Compound; Space group; System; Method; Result
Pd3S; Cmcm; Cd replacing Pd (CdPd) (10-fold site), 1 out of 24; HSE03; density of states within about 0.4 eV of the Fermi level 0.358 states/eV per atom
alpha-Ga2O3; R-3c; holes; r²SCAN with spin–orbit coupling; "Seebeck coefficient at 600 K (doping 1e+18 per cm³) 824 μV/K; Seebeck coefficient at 600 K (doping 1e+19 per cm³) 626 μV/K; Seebeck coefficient at 600 K (doping 1e+20 per cm³) 428 μV/K; Seebeck coefficient at 600 K (doping 1e+21 per cm³) 237 μV/K"
TiV2Mn3; P4/mmm; -; r2SCAN; "shear modulus 78.4 GPa; Young's modulus 162 GPa; Poisson ratio 0.03; density 6.55 g/cm³; hydrostatic bulk modulus 55.5 GPa; universal anisotropy index 0.27"
PdSnSb; P2_1/c; -; r2SCAN; "electrons per atom (filled shells, Pd 4d) 9.3; band centre from the Fermi level (filled shells, Pd 4d) -3.85 eV; electrons per atom (filled shells, Sn 5s) 1.6; band centre from the Fermi level (filled shells, Sn 5s) -7.16 eV; electrons per atom (filled shells, Sn 5p) 2.4; band centre from the Fermi level (filled shells, Sn 5p) -3.20 eV"
SrAgAl3; Cmcm; -; r2SCAN; "mean Bader charge (Sr) 1.35 e; mean Bader charge (Ag) -1.79 e; mean Bader charge (Al) 0.15 e"
HfZr2Pt; P4/mmm; -; r2SCAN; "mean Bader basin volume (Hf) 22.1 Å³; mean Bader basin volume (Zr) 16.9 Å³; mean Bader basin volume (Pt) 24.9 Å³"
Fe2RuZnN; P4/mmm; -; r2SCAN; "states at the Fermi level per eV per atom of its element (Fe 3d) 0.75; states at the Fermi level per eV per atom of its element (Ru 4d) 0.85; states at the Fermi level per eV per atom of its element (Zn 3d) 0.012; states at the Fermi level per eV per atom of its element (N 2p) 0.098"
Ba2AgInO4; P4/mmm; -; r2SCAN; volume 18.6 Å³/atom